Simulation summary

At the PBEsol level, MoP (molybdenum phosphide) (P63/mmc) shows a volume of the unit cell of 56.59 Å³ and a number of formula units Z of 2.